Calculated properties

We ran r2SCAN on Pd5Pt7 (C2/m) and found that its distance to the convex hull is 34 meV atom⁻¹, its E_coh per atom is 5.03 eV per atom, its density of states at the Fermi energy is 1.38 per eV per atom, its bare linear specific-heat coefficient γ_b is 39.1 mJ/(mol K²), its ρ is 17.3 g/cm³ and its formation enthalpy with spin-orbit coupling is -0.009 eV per atom.